DFT results

Task: estimate the r2SCAN+rVV10 result for C13H14O3S2 (P2_1).
Answer: effective hole mass along a direction 2° from the a axis 8.0 m0 and hole eff. mass (b direction) 8.6 m0

Task: estimate the r2SCAN+U result for KV(SO4)2 (R-3).
Answer: ab-plane hole mass 4.1 m0

Q: What does r2SCAN+U give for Cd(VO)2(PO4)2 (Fdd2)?
A: The effective mass of holes in the c direction is 3.6 m0, the hole effective mass along a is 11 m0 and the hole eff. mass (b direction) is 17 m0.

Q: What does r²SCAN give for K3PH6 (Cmc2_1)?
A: The hole eff. mass (b direction) is 1.3 m0, the effective mass of holes in the c direction is 3.8 m0 and the hole effective mass along a is 18 m0.

Task: estimate the r2SCAN+rVV10 result for C2H5N4O3PZn (C2/c).
Answer: hole effective mass mh* at 17° from the (100) normal 3.1 m0 and hole eff. mass (b direction) 3.6 m0

Q: What does r2SCAN+rVV10 give for Rb2TcIBr5 (I4mm)?
A: The ab-plane hole mass is 1.5 m0 and the effective mass of holes in the c direction is 0.83 m0.

Task: estimate the r2SCAN+rVV10 result for C7H3N2NaO6 (P3121).
Answer: effective mass of holes in the c direction 30 m0

Task: estimate the r2SCAN+rVV10 result for USnBr6 (P-1).
Answer: effective hole mass along a direction 7° from the a axis 44 m0

Task: estimate the r²SCAN result for K4Rh3IrS8 (R-3m).
Answer: ab-plane hole mass 1.2 m0 and effective mass of holes in the c direction 2.0 m0

Q: What does r2SCAN+rVV10 give for Rb2Ac2PaS6 (C2/m)?
A: The effective hole mass along a direction 3° from the a axis is 44 m0.

Q: What does r²SCAN give for K3ErSi3O8(OH)2 (Pnma)?
A: The effective mass of holes in the c direction is 4.8 m0.

Task: estimate the r2SCAN+rVV10 result for TlHoGeBr6 (P312).
Answer: ab-plane hole mass 1.5 m0 and effective mass of holes in the c direction 2.2 m0